Q: What does r2SCAN+rVV10 give for NaCaSmBr6 [P-31c, #163]?
A: The electron band mass is 1.70 mₑ.

Q: What does r²SCAN give for InCdGaF6 [P312, #149]?
A: The electron band mass is 0.52 mₑ.

Q: What does r²SCAN give for Ba2Y2O5 [C2/m, #12]?
A: The electron band mass is 0.74 mₑ.

Q: What does PBEsol+SOC give for CuPt-ordered Ga2PAs [R3m] (at 0.5 GPa)?
A: The electron band mass is 0.09 mₑ.

Q: What does PBEsol give for reidite (ZrSiO4) [I4_1/a, #88] (remark: doubtful)?
A: The electron band mass is 3.44 mₑ.

Q: What does r2SCAN+rVV10 give for Tl3Pr2PmS6 [C2/m, #12]?
A: The electron band mass is 0.87 mₑ.

Task: estimate the r2SCAN+rVV10 result for ICl3 [P-1].
Answer: electron band mass 0.75 mₑ

Q: What does r²SCAN give for Cd2Zn4S2TeSe3 [C2, #5]?
A: The electron band mass is 0.13 mₑ.

Task: estimate the r²SCAN result for CaAgSb [F-43m].
Answer: electron band mass 0.39 mₑ

Task: estimate the r2SCAN+rVV10 result for K4IBr3 [Cmmm].
Answer: electron band mass 0.38 mₑ

Q: What does LDA give for VSn2I6 [C2/m]?
A: The electron band mass is 1.18 mₑ.

Task: estimate the r²SCAN result for La5Os2O12 [C2/m].
Answer: electron band mass 9.80 mₑ